DFT results

## Sr$_3$Cu$_2$Al$_2$ (space group Pbcm, No. 57)
r²SCAN results
d$_{NN}$(Cu–Al): 2.63 Å
d$_{NN}$(Sr–Cu): 3.07 Å
d$_{NN}$(Sr–Al): 3.15 Å

## V$_2$Se$_3$ (space group C2/c, No. 15)
r²SCAN results
d$_{NN}$(V–Se): 2.43 Å

## HfZrNi (space group Cm)
r²SCAN results
Ni–Ni nearest-neighbor distance: 2.53 Å
d$_{NN}$(Hf–Ni): 2.57 Å
d$_{NN}$(Zr–Ni): 2.59 Å

## Rb$_2$BaNpO$_5$ (space group Immm, No. 71)
r²SCAN results
d$_{NN}$(Np–O): 2.02 Å
d$_{NN}$(Rb–O): 2.83 Å
d$_{NN}$(Ba–O): 3.00 Å

## MgBeB$_{14}$ (space group Imma, No. 74)
r²SCAN results
B–B nearest-neighbor distance: 1.70 Å
d$_{NN}$(Be–B): 1.99 Å
d$_{NN}$(Mg–B): 2.35 Å

## Ca$_3$AuGa$_3$Ge$_2$ (space group P$\bar{6}$2m, No. 189)
r²SCAN results
d$_{NN}$(Ga–Ge): 2.72 Å
d$_{NN}$(Au–Ga): 2.77 Å
d$_{NN}$(Ca–Au): 2.98 Å

## Hf$_2$Ni$_3$Ga$_5$ (space group Cmc2$_1$, No. 36)
r²SCAN results
d$_{NN}$(Ni–Ga): 2.36 Å
d$_{NN}$(Hf–Ni): 2.62 Å

## Mg$_2$CoSn (space group P6$_3$/mmc, No. 194)
r²SCAN results
d$_{NN}$(Co–Sn): 2.55 Å
d$_{NN}$(Mg–Co): 2.82 Å

## ZnGaAl$_2$ (space group P6$_3$/mmc, No. 194)
r²SCAN results
d$_{NN}$(Zn–Al): 2.74 Å
d$_{NN}$(Ga–Al): 2.81 Å

## TaWTeSe$_3$ (space group Pm, No. 6)
r²SCAN+rVV10 results
d$_{NN}$(W–Se): 2.53 Å
d$_{NN}$(Ta–Se): 2.57 Å
d$_{NN}$(W–Te): 2.73 Å

## SrHgNpI6 (space group P312)
r²SCAN+rVV10 results
d$_{NN}$(Np–I): 3.02 Å
d$_{NN}$(Sr–I): 3.27 Å
d$_{NN}$(Hg–I): 3.48 Å

## C$_{10}$H$_{16}$O$_2$ (space group Cc, No. 9)
r²SCAN+rVV10 results
d$_{NN}$(H–O): 0.98 Å
d$_{NN}$(C–H): 1.09 Å
d$_{NN}$(C–O): 1.22 Å
C–C nearest-neighbor distance: 1.51 Å